With PET-OMat-S (machine-learned potential), we obtain for Mg2SnGeO6 [R3] a unit-cell volume (hexagonal axes) of 326.7 Å³ and a number of formula units Z of 3.
Calculations on AgAlS2 [R3m] with PBE+D3(BJ) yield a unit-cell volume (hexagonal axes) of 219.5 Å³ and a number of formula units Z of 3.
With r2SCAN meta-GGA, we obtain for Rb2NaHgF6 [I4/m] a unit-cell volume (20 atoms) of 337.6 Å³.
Calculations on Pb2TeS [P4/mmm] with SevenNet-l3i5 (machine-learned potential) yield a unit-cell volume (4 atoms) of 126.1 Å³.
Calculations on SrCaTi2O6 [I-42m] with DFT (PBE) yield a unit-cell volume of 236.2 Å³, a number of formula units Z of 2 and a volume per atom of 11.81 Å³.
Calculations on HP-bismuth trioxide [P31c] with PET-OMat-S+D3(BJ) (machine-learned potential) yield a unit-cell volume (20 atoms) of 312.6 Å³.
Calculations on Hg4ZnSeTe4 [I-4m2] with PET-OMAD-S (machine-learned potential) yield a unit-cell volume of 641.2 Å³ and a number of atoms in the cell of 20.
With EAM (force field), we obtain for CoNiAg14 [Cmmm] a unit-cell volume of 525.7 Å³ and a number of atoms in the cell of 32.
With r²SCAN+rVV10, we obtain for GaSb3O6 [P21] a unit-cell volume of 318.8 Å³ and a number of formula units Z of 2.
With DFT (PBEsol), we obtain for rocksalt calcia a unit-cell volume of 109.1 Å³, a number of atoms in the cell of 8 and a volume per atom of 13.64 Å³.
Calculations on CdZnBr2I2 [Pmm2] with DFT-LDA yield a unit-cell volume of 187.5 Å³, a number of atoms in the cell of 6 and a volume per atom of 31.25 Å³.
Calculations on TaRhNi2 [I4/mmm] with MACE-MPA-0 (machine-learned potential) yield a unit-cell volume of 107.2 Å³, a number of atoms in the cell of 8 and a volume per atom of 13.40 Å³.
With DFT (PBEsol), we obtain for HfTa3C4 [Cmmm] a unit-cell volume of 179.4 Å³ and a number of atoms in the cell of 16.
With r2SCAN meta-GGA, we obtain for K2TeSe2 [Cmc21] a unit-cell volume of 649.6 Å³ and a number of atoms in the cell of 20.
Calculations on W2Co21B6 [Fm-3m] with DFT (PBE) yield a unit-cell volume (116 atoms) of 1139 Å³ and a volume per atom of 9.820 Å³.
Calculations on Ba2Sr2CaO5 [Cm] with vdW-DF3-opt2 yield a unit-cell volume of 362.6 Å³, a number of formula units Z of 2 and a volume per atom of 18.13 Å³.
Calculations on CdHg2ZnTe4 [R3m] with r2SCAN meta-GGA yield a unit-cell volume (hexagonal axes) of 808.0 Å³ and a number of formula units Z of 3.
With HSE06 hybrid DFT, we obtain for PbAlO(BO3) [Pnma] a unit-cell volume (Z = 4) of 327.3 Å³.
Calculations on W2FeB2 [P4/mbm] with r2SCAN meta-GGA yield a unit-cell volume of 105.0 Å³, a number of formula units Z of 2 and a volume per atom of 10.50 Å³.
With DFT (PBEsol), we obtain for alpha-TiAu a unit-cell volume of 65.70 Å³ and a number of formula units Z of 2.
With HSE06+D3, we obtain for HfI2 [P63/mmc] a unit-cell volume of 166.7 Å³, a number of formula units Z of 2 and a volume per atom of 27.79 Å³.
Calculations on Ta2VSi2Ge [Cmmm] with optPBE-vdW yield a unit-cell volume of 187.1 Å³ and a number of formula units Z of 2.
Calculations on RbIn [R-3m] with r2SCAN meta-GGA yield a unit-cell volume (hexagonal axes, Z = 6) of 672.1 Å³.
Calculations on Hf3GaPb2B3 [P321] with DFT (PBEsol) yield a unit-cell volume of 291.4 Å³ and a number of atoms in the cell of 18.